- BaAg₂SiTe₂Se₂ (C2, No. 5): r2SCAN+rVV10 C_v(50 K) 105.6 J/(mol K), C_v(100 K) 151.2 J/(mol K), C_v(200 K) 180.8 J/(mol K), C_v(298 K) 189.6 J/(mol K), C_v(600 K) 196.8 J/(mol K), C_v(1000 K) 198.4 J/(mol K)
- Cu₃Sn alloyed with Ag at 15 of 30 Cu positions: r2SCAN meta-GGA (remark: it fails the test of stability) relative volume change upon formation from the pure elements -6.44 %, energy of formation ΔE_f 0.0316 eV/atom, reaction energy for formation from competing phases 0.0576 eV/atom
- MoPt2-type VPt2 (Immm), -0.75% biaxial strain in the (010) plane: PBEsol+DMFT γ 5.850 mJ/(mol K²)
- Sr₃Cu₂O₅ (Immm, No. 71): r2SCAN meta-GGA vibrational contribution to the entropy at 50 K 13 J/(mol K), vibrational contribution to the entropy at 100 K 59 J/(mol K), vibrational contribution to the entropy at 200 K 160 J/(mol K), vibrational contribution to the entropy at 298 K 240 J/(mol K), vibrational contribution to the entropy at 600 K 400 J/(mol K), vibrational contribution to the entropy at 1000 K 524 J/(mol K)